First-principles data

SPF3 [Pnma] by SevenNet-0+D3(BJ) (machine-learned potential) (remark: doubtful: it relaxed to a cell whose proportions differ from the given one's by over 8%) → formation energy from the elements -0.88 eV per atom
Mo3Si4 (molybdenum silicide) [No. 139] by DFT-PBEsol → formation energy from the elements -0.53 eV per atom
CaMgCd2O4 (calcium magnesium cadmium oxide) [No. 65] by DFT (r2SCAN) → formation energy from the elements -2.12 eV per atom
copper(I) gallium oxide (CuGaO2) [No. 122] by DFT (LDA) (remark: doubtful: it includes the strain energy of another functional's geometry) → formation energy from the elements -1.36 eV per atom